Computed values

At the DFT (r2SCAN) level, Y5Al3 (space group P63/mcm) shows a density of states at the Fermi energy of 1.20 per eV per atom. According to DFT (r2SCAN), YZn9In2 (space group R-3m) has a density of states at the Fermi energy of 0.30 per eV per atom. According to MACE-MPA-0 (machine-learned potential), NdPt2Ge2 (space group I4/mmm) has an average volume per atom of 19.2 Å³ per atom. At the DFT (r2SCAN) level, a single Ca ↔ W site swap in WCa<sub>3</sub>O<sub>6</sub> (space group P2<sub>1</sub>/c) (charge: 0) shows an antisite pair formation energy (nearby sites) of 4.35 eV.